DFT results

DFT-r2SCAN gives MoRh9Ti2 in P4/mmm, no. 123 a field gradient Vzz (Ti) of 0.21 ×10²¹ V/m², a field gradient's asymmetry (Ti) of 0.00, a quadrupole coupling size (Ti) of 1.25 MHz and a highest NQR line (Ti) of 0.267 MHz. DFT-r2SCAN predicts that InSc6Zr in P4/mmm, no. 123 has a field gradient Vzz (Zr) of 2.94 ×10²¹ V/m², a field gradient's asymmetry (Zr) of 0.00, a quadrupole coupling size (Zr) of 12.5 MHz, a highest NQR line (Zr) of 3.75 MHz, a field gradient Vzz (In) of 7.67 ×10²¹ V/m² and a field gradient's asymmetry (In) of 0.00.